formula  space group  case  method  result
6H-perovskite CoBa3Sb2O9  -  evaluated at temperature T = 600 K  r2SCAN+U  100 × F_cubic/F_harmonic at classical thermal displacements 22; Γ_4ph as a percentage of Γ_total for heat-carrying phonons 32; 100 × κ_C/(κ_P + κ_C) 44
BiCu3  Pm-3m  -  DFT (r2SCAN)  ε″ (interband, 0.5 eV) 28; ε″ (interband, 0.75 eV) 23; ε″ (interband, 1 eV) 8.4; ε″ (interband, 1.25 eV) 6.9; ε″ (interband, 1.5 eV) 11; ε″ (interband, 2 eV) 22
ZnTeO4  P2/c  -  r2SCANh  calculated minimum direct band gap 2.94 eV; bandgap calculated with spin–orbit coupling (SOC) 2.58 eV; crystallographic density D_x 6.44 g/cm³; formation energy with respect to competing phases -18 meV per atom
LuNiC2  Amm2  -  DFT (r2SCAN)  CIELAB lightness L* 70; CIE 1976 a* coordinate 0.00; b* 10; CIELAB chroma C* 10